First-principles data

Calculations on RhLi4F7 (F-43m) with DFT-HSE06 yield a calculated minimum direct energy gap of 4.30 eV, a calculated band gap including spin-orbit coupling of 4.19 eV and a calculated direct band gap with SOC of 4.19 eV.
Calculations on As on the Te site (next to 3 Cd and 1 Hg) in Hg3CdMgTe5 (Cm) (1 out of 15) with mBEEF yield a calculated ε(lowest unoccupied) − ε(highest occupied) of 0.000 eV.
With DFT-r2SCAN, we obtain for Sn-119 Moessbauer spectrometry of SnIn2Zr9 (P4/mmm) an isomer shift (IS) at the Sn site relative to CaSnO3 or SnO2 of 1.48 mm/s, an electric quadrupole splitting at the tin nucleus of -0.04 mm/s, an electric field gradient (EFG) Vzz at tin nuclei of 0.50 ×10²¹ V/m² and an asymmetry parameter of the electric field gradient at Sn of 0.00.
Calculations on Cr4MnCdS8 (F-43m) with DFT-r2SCAN yield a mean Bader basin volume V_Bader of Cd of 19.4 Å^3, a mean Bader basin volume V_Bader of Mn of 14.3 Å^3, a mean Bader basin volume V_Bader of Cr of 9.8 Å^3 and a mean Bader basin volume V_Bader of S of 23.9 Å^3.